Formula & Symmetry & Theory & Result \\
\hline
BaPdS2 & Cmcm & r2SCAN + SOC & magnitude of the valence-band spin splitting 0.00 meV; spin-splitting parameter α of the valence band 0.00 eV Å; CB spin splitting 0.00 meV; k-linear conduction-band spin-splitting coefficient 0.00 eV Å \\
K2CaUSe4 & P2/m, monoclinic & r2SCAN+rVV10 & saturation magnetic polarisation J_s 0.099 T \\